Computed values

Bi₇V₈ReO₃₂ (P1) by r2SCAN (remark: the magnetic order is undecided) → magnetic moment per formula unit 4.00 μB
Fe₃CoPtNi (P4mm) by r2SCAN (remark: another spin order may be lower) → magnetic moment per formula unit 11.92 μB
LaGaTe3 (P4/mmm) by r2SCAN+rVV10 → magnetic moment per formula unit 0.00 μB
CoMnSe₃ (R3c) by r2SCAN → magnetic moment per formula unit 4.01 μB
Na₆CrFeSi₂C₂O₁₄ (Pm) by AM05 (remark: not the ground state) → magnetic moment per formula unit 8.00 μB
stannite-type Cu₂FeGeSe₄ by r2SCAN → magnetic moment per formula unit 0.00 μB
Sr9Lu3ScGa2O18 (P-3) by r2SCAN → magnetic moment per formula unit 0.00 μB
BaAcSb (I4/mmm) by r2SCAN+rVV10 → magnetic moment per formula unit 0.00 μB
Th₄P₃S (R3̄m) by r2SCAN → magnetic moment per formula unit 0.00 μB
Ti₄MoCu₃ (P4/mmm) by r2SCAN (remark: other calculations of this phase find no net moment) → magnetic moment per formula unit 2.30 μB
NiPt₂ (I4/mmm) by BEEF-vdW → magnetic moment per formula unit 1.56 μB
Co₃Zn₂Ga₃ (C2/m) by r2SCAN+rVV10 → magnetic moment per formula unit 0.00 μB
LiMn₂As₂ (Immm) by r2SCAN → magnetic moment per formula unit 0.00 μB
Ga₄As₃P (I4̄2m) by r2SCAN → magnetic moment per formula unit 0.00 μB
In2Ga2AsP3 (C2) by HSE06 → magnetic moment per formula unit 0.00 μB
Fe₄O₃(PO₄)₂ (P1̄) by r2SCAN+rVV10 → magnetic moment per formula unit 0.00 μB